Calculated properties

amorphous Sc2O3, Ti on Sc's site, mean over sites, Fermi level at the valence band's top, against ω-Ti and hcp Sc
functional: r2SCAN
remark: the same calculation in HSE06 failed its lab check; a learned potential made the glass
E_form for charge state +1: -1.39 eV
E_form for charge state 0: 1.77 eV
E_form for charge state -1: 5.78 eV

wolframite InTaO4 (space group P2/c), +1% biaxial strain in the (001) plane, other dimensions held
functional: TASK
calculated VBM–CBM gap: 4.8 eV

orthorhombic SrLa2Au3 (space group Cmmm)
functional: r2SCAN
compression modulus: 61 GPa

cubic VCo2Zn (space group Fm-3m)
functional: r2SCAN
average Bader volume per V atom: 9.7 Å3
average Bader volume per Co atom: 12.7 Å3
average Bader volume per Zn atom: 11.4 Å3

tetragonal Cu4Au4Zn (space group I4/mmm)
functional: r2SCAN
zz component of the Cu electric-field-gradient tensor in its principal axis system: 1.86 ×10²¹ V/m²
η of the EFG at Cu: 0.54
absolute value of the nuclear quadrupole coupling constant of copper: 9.88 MHz
position of the highest-frequency peak in the copper NQR spectrum: 5.17 MHz
zz component of the Zn electric-field-gradient tensor in its principal axis system: 3.56 ×10²¹ V/m²
η of the EFG at Zn: 0.00

vulcanite CuTe
functional: r²SCAN+rVV10
bare Drude plasma energy: 5.34 eV
minimum unscreened plasma energy over polarizations: 1.21 eV
lowest plasmon energy: 16.56 eV
LSPR quality factor −ε′/ε″ (λ = 633 nm): 0.51
solar absorptance of an opaque sample: 48 %

monoclinic Ag4CdGe2S7 (space group Cc), point defect Si_S (site 7 of 7), 1 out of 14
functional: HSE06
avg. dopant–NN distance (4 neighbors): 2.430 Å
ΔV/V (per-atom volumes): -0.061 %

trigonal Ba3PbSn2O9 (space group P-3m1)
functional: r²SCAN shifted to the HSE06 gap
ordinary index n_o at 589 nm (E ⊥ c): 2.29
n (E ∥ c, λ = 589 nm): 2.28

tetragonal K4CuV5O15Cl (space group P4)
functional: r2SCAN
CBM effective mass: 20.00 m_0

trirutile NiTa2O6
functional: HSE06+D3
remark: D3 may have made this false
Debye temperature T_D: 505 K

tetragonal Zr12AuIn3 (space group P4/mmm)
functional: r2SCAN
mean net atomic charge of Zr from Bader analysis: 0.57 e
mean net atomic charge of Au from Bader analysis: -2.29 e
mean net atomic charge of In from Bader analysis: -1.50 e

Ca3Y9Al18CrSiO48 (space group P1)
functional: r²SCAN+U
zz component of the Cr electric-field-gradient tensor in its principal axis system: -8.96 ×10²¹ V/m²
η of the EFG at Cr: 0.33
absolute value of the nuclear quadrupole coupling constant of chromium: 32.5 MHz
position of the highest-frequency peak in the chromium NQR spectrum: 16.5 MHz
zz component of the Si electric-field-gradient tensor in its principal axis system: 1.34 ×10²¹ V/m²
η of the EFG at Si: 0.96